First-principles data

Al₂Au₂Th [P4/nmm]; PBEsol + spin-orbit coupling; Fermi velocity v_F (rms) 0.54 ×10⁶ m/s; ω_log 11 meV; ħω̄_2 17 meV; electron-phonon coupling constant λ times mean square phonon energy 100 meV²; phonon energy ħω where cumulative λ(ω) reaches λ/2 9.3 meV; energy of the highest-frequency phonon mode 44 meV